According to r2SCAN+rVV10, the point defect Ag(i) in Cd14 Ge1 Te16 (space group P-42m, tetragonal) has a volume that one added Ag atom takes up of 17.6 Å³ and a change of the cell's net moment with one Ag atom added of 0.00 μB.